According to PET-OMat-S (machine-learned potential), Rh4TiAl5 (P4/mmm) (remark: without LO-TO splitting) has a top optical phonon of 390 cm⁻¹.
According to SevenNet-0 (machine-learned potential), Hg2Cd4S3Se3 (P3m1) (constrained to the Hg2Zn4S3Se3 lattice) (remark: without LO-TO splitting) has a top optical phonon of 317 cm⁻¹.
According to r²SCAN, CuMgO2 (I41/amd) (remark: without LO-TO splitting) has a top optical phonon of 607 cm⁻¹.
According to r²SCAN, Sc5As4Te (Immm) (remark: without LO-TO splitting) has a top optical phonon of 283 cm⁻¹.